trigonal Mn2Ga2Si (P-3m1), (0001)-plane biaxial strain: -1% by DFT (PBEsol) -> strain normal to the (0001) plane 0.341 %
trigonal Ti3Re8Al (P3m1), (0001)-plane biaxial strain: -1.5% by DFT (r2SCAN) -> strain normal to the (0001) plane 1.497 %